Simulation summary

Hf3GeO8 [I-42m] by at 1064 nm, r2SCAN carried to HSE06's gap by Miller's rule => largest d for like polarisations at 1064 nm 2.28 pm/V, powder's d at 1064 nm 1.67 pm/V, phase-matched d²/n³ at 1064 nm 0.25 pm²/V²